## Li2CuSi2 (I41/amd)
PBEsol, harmonic, at constant volume results
harmonic Cv(298 K) from PBEsol: 104.5 J/(mol K)

## LuMg2Ga2 (I4/mmm), element: Lu
PBEsol, harmonic, at constant volume results
harmonic Cv(298 K) from PBEsol: 117.0 J/(mol K)

## ScNbSnB2 (P3m1)
PBEsol, harmonic, at constant volume results
harmonic Cv(298 K) from PBEsol: 95.0 J/(mol K)

## CuBO2 (I-42d)
PBEsol, harmonic, at constant volume results
harmonic Cv(298 K) from PBEsol: 63.2 J/(mol K)